Computed values

We ran r²SCAN+U on O8 P2 Sn1 V1 (#11) and found that its energy above the ground-state hull is 87 meV per atom, its crystallographic density Dx is 4.14 g cm⁻³ and its heat of formation with spin-orbit effects included is -2.314 eV atom⁻¹. When Co1 Ga5 Ni4 (#123) is calculated with r2SCAN meta-GGA (remark: metallic, and in good metals electrons carry most of the heat), the B/G is 2.93, the vl is 5.37 km/s, the shear-wave speed cs is 2.60 km/s, the average sound speed v_avg is 2.92 km/s, the Debye temp. is 381 K and the lower limit of lattice thermal conductivity is 1.1 W m⁻¹ K⁻¹. We ran HSE06 hybrid DFT on Ba2CaO2I2 (I4/mmm) and found that its computed direct band gap is 4.49 eV, its computed band gap with SOC is 4.27 eV and its computed direct gap Eg,dir with spin-orbit coupling included is 4.45 eV.